DFT results

RbAu3Si (space group R3m, #160), +1.5% isotropic strain within the (11-20) plane | N12 (remark: without LO-TO splitting) | highest Γ-point phonon frequency 284 cm^-1
CdZrGeO5 (space group C2/c, #15) | HSE06 (remark: without LO-TO splitting) | highest Γ-point phonon frequency 865 cm^-1